Computed values

Task: estimate the DFT-r2SCAN result for Nb3Re2N4 [P63/mmc].
Answer: calculated density 11.82 g/cm3, energy relative to competing phases 66 meV atom⁻¹, cohesive energy 6.84 eV atom⁻¹ and density of states at the Fermi level 0.14 per eV per atom

Q: What does DFT-r2SCAN give for Ba3Ag [Cmcm, orthorhombic]?
A: The calculated density is 4.18 g/cm3.

Task: estimate the DFT-r2SCAN result for Sr2NiSi [Amm2, orthorhombic].
Answer: calculated density 4.01 g/cm3, energy relative to competing phases 99 meV atom⁻¹, cohesive energy 3.56 eV atom⁻¹ and density of states at the Fermi level 0.42 per eV per atom

Q: What does DFT-r2SCAN give for L10 FePd [P4/mmm]?
A: The calculated density is 9.84 g/cm3, the energy relative to competing phases is 8 meV atom⁻¹, the cohesive energy is 4.50 eV atom⁻¹ and the density of states at the Fermi level is 0.61 per eV per atom.

Task: estimate the DFT-r2SCAN result for Sc2Se3 [Fddd, orthorhombic].
Answer: calculated density 4.48 g/cm3, energy relative to competing phases -100 meV atom⁻¹ and cohesive energy 5.10 eV atom⁻¹
In experiments on it, the density is 4.55 g/cm³ (Sc2S3 type, orthorhombic, 298 K) and the cohesive energy is 4.91 eV per atom (heats of formation).

Task: estimate the r²SCAN+rVV10 result for amorphous Ge29In19As10Te42 (remark: a learned potential made the glass).
Answer: mass density (ρ) 5.678 g/cm3, elastic modulus (E) 33.157 GPa, average coordination number 3.243, avg. bond length 2.745 angstrom and ΔE_f -0.067 eV atom⁻¹

Task: estimate the DFT-r2SCAN result for PdNbO4 [P2/c, monoclinic].
Answer: calculated density 6.26 g/cm3, energy relative to competing phases 84 meV atom⁻¹ and cohesive energy 5.46 eV atom⁻¹

Task: estimate the r²SCAN+rVV10 result for amorphous Si57Mg43 oxynitride with 56% N (remark: a learned potential made the glass).
Answer: mass density (ρ) 2.855 g/cm3, elastic modulus (E) 154.905 GPa, average number of nearest neighbors per cation 4.268, avg. bond length 1.885 angstrom and ΔE_f -1.903 eV atom⁻¹